r²SCAN + SOC run on Sr2Zn3(PO4)2(TeO3)2 (space group P21/c, no. 14), electron carriers finished: (PF/τ)_max (300 K) = 4.8 ×10¹⁰ W/(m K² s), (PF/τ)_max (600 K) = 11 ×10¹⁰ W/(m K² s), (PF/τ)_max (900 K) = 14 ×10¹⁰ W/(m K² s)
HSE06 + SOC run on ScAl2CON (space group R-3m), holes finished: (PF/τ)_max (300 K) = 8.0 ×10¹⁰ W/(m K² s), (PF/τ)_max (600 K) = 16 ×10¹⁰ W/(m K² s), (PF/τ)_max (900 K) = 22 ×10¹⁰ W/(m K² s)
r²SCAN + SOC run on Ba3Se2S (space group P-3m1, no. 164), holes finished: (PF/τ)_max (300 K) = 16 ×10¹⁰ W/(m K² s), (PF/τ)_max (600 K) = 35 ×10¹⁰ W/(m K² s), (PF/τ)_max (900 K) = 48 ×10¹⁰ W/(m K² s)
HSE06 + SOC run on BaGeTeO6 (space group P312, no. 149), holes finished: (PF/τ)_max (300 K) = 26 ×10¹⁰ W/(m K² s), (PF/τ)_max (600 K) = 29 ×10¹⁰ W/(m K² s), (PF/τ)_max (900 K) = 28 ×10¹⁰ W/(m K² s)